DFT results

We ran r2SCAN meta-GGA on MgFeGa (I4mm) (remark: not the ground state; doubtful) and found that its lowest optical phonon at the zone centre (negative if imaginary) is 149.2 cm⁻¹.